Simulation summary

| compound | space group | method | result |
|---|---|---|---|
| YZrFe6B4 | #47 | r²SCAN+SOC | orbital moments (spins along a, Y) -0.004 μB |
| Ca2CrNbO6 | #87 | r²SCAN+SOC | orbital moments (spins along c, Cr) -0.028 μB; orbital moments (spins along a, Cr) -0.027 μB |